Calculated properties

B2 ScPt (Pm-3m) / DFT (PBEsol) / unit cell volume 34.68 Å³ / number of atoms in the cell 2